Computed values

crystal & space group & functional & unit cell volume (24 atoms) [Å³] & volume per atom [Å³] \\
\hline
InGaAlSb₃ & Cmc2₁, orthorhombic & DFT (LDA) & 716.5 & 29.86 \\